DFT results

1. L12 TiPt3: GGA-PBEsol cell volume V 59.36 Å³, number of atoms in the cell 4, volume per atom 14.84 Å³
2. Pb5STe4 (Immm): HSE06 unit-cell volume 658.4 Å³, number of atoms in the cell 20, volume per atom 32.92 Å³
3. RbCuBr4 (P21/c): r2SCAN+rVV10 cell volume V (Z = 2) 370.9 Å³
4. C23H11F5Se2S2 (P-1): rVV10 cell volume V (Z = 2) 1002 Å³, volume per atom 11.65 Å³